Simulation summary

* Ni3SiAs5 (Pmn2_1): r2SCAN meta-GGA mismatch between the filled Ni d states and copper's 0.19 eV